Computed values

orthorhombic SrMgSi (space group Pnma, orthorhombic) by MACE-MPA-0 (machine-learned potential) => conventional cell volume 304.3 Å³, number of atoms in the cell 12
monoclinic Ga6P5Sb (space group Cm, monoclinic) by HSE => conventional cell volume (24 atoms) 523.3 Å³
Y2Mn3NiSi4 (space group P-4m2) by HSE (remark: doubtful) => conventional cell volume (Z = 1) 169.3 Å³, volume per atom 16.93 Å³
cubic Ca2RuPdH6 (space group Fm-3m, cubic) by r²SCAN => conventional cell volume 396.4 Å³, number of atoms in the cell 40
orthorhombic Mg2MoO5 (space group Cmcm, orthorhombic) by HSEsol => conventional cell volume (32 atoms) 370.5 Å³
monoclinic InHBr (space group C2/m, monoclinic) by r²SCAN => conventional cell volume 393.6 Å³, number of atoms in the cell 12
In2TeS2 (space group Cm) by r2SCAN+rVV10 => conventional cell volume (Z = 2) 253.0 Å³, volume per atom 25.30 Å³
rhombohedral Li2CuH (space group R-3m, rhombohedral) by r²SCAN => conventional cell volume (hexagonal axes) 120.4 Å³, number of atoms in the cell 12